Computed values

| Crystal | Space group | Method | Result |
|---|---|---|---|
| In6AsN5 | P31m | LAK | cell volume V (12 atoms) 215.6 Å³ |
| Co6Mg3Al2Si | Immm | r2SCAN | cell volume V (24 atoms) 282.9 Å³ |
| Cr₂MoO₉ (chromium molybdenum oxide) | Cmmm, No. 65 | SevenNet-l3i5 (machine-learned potential) | cell volume V (24 atoms) 339.4 Å³ |
| U₂OsC₂ (uranium osmium carbide) | I4/mmm, No. 139 | r2SCAN | cell volume V (Z = 2) 150.5 Å³; volume per atom 15.05 Å³ |
| La₃CSb | P6₃/mmc, No. 194 | r2SCAN | cell volume V (10 atoms) 272.6 Å³ |
| CdMgO2 | I-42d | PBEsol | cell volume V 221.8 Å³; number of formula units Z 4 |
| TiMoSeTe₃ | P6̄m2, No. 187 | r²SCAN+rVV10 | cell volume V 303.6 Å³; number of atoms in the cell 12 |
| TaZr2Te6 | P-3m1 | LDA | cell volume V 243.2 Å³; number of formula units Z 1 |
| RbInH₃ (rubidium indium hydride) | Pm3̄m, No. 221 | r2SCAN | cell volume V 79.10 Å³; number of formula units Z 1; volume per atom 15.82 Å³ |
| MoSeTe | P3m1, No. 156 | PBE+D3(BJ) | cell volume V 262.3 Å³; number of atoms in the cell 12; volume per atom 21.85 Å³ |
| Ga₄Bi₃Sb (gallium bismuth antimonide) | P4̄3m, No. 215 | r²SCAN+rVV10 | cell volume V 245.8 Å³; number of atoms in the cell 8 |
| LaAg₄Si₂ (lanthanum silver silicide) | P2/m, No. 10 | PBEsol | cell volume V (7 atoms) 129.3 Å³ |